First-principles data

Formula & Symmetry & Theory & QP weight at the VBM & CBM quasiparticle weight Z \\
\hline
Nb₂Co₂AlSb & I-42d & GW (G₀W₀@r²SCAN) & 0.74 & 0.75 \\
Ag2SnSe2S & Cmc21 & GW (G₀W₀@HSE06) & 0.76 & 0.79 \\
Cu₂GaAlSe₄ & I-4 & GW (G₀W₀@r²SCAN) & 0.71 & 0.79 \\
LaCuOSe (lanthanum copper oxyselenide) & P4/nmm & GW (G₀W₀@r²SCAN) & 0.74 & 0.80 \\
Ag₂SeO₃ (silver selenite) & P2₁/c & GW (G₀W₀@r²SCAN) & 0.76 & 0.81 \\
BaCu3O4 & Cmmm & GW (G₀W₀@r²SCAN) & 0.70 & 0.65 \\
CuSnF6 & P-1 & GW (G₀W₀@r²SCAN) & 0.70 & 0.69 \\
SrCu₃O₄ & Cmmm & GW (G₀W₀@r²SCAN) & 0.70 & 0.65 \\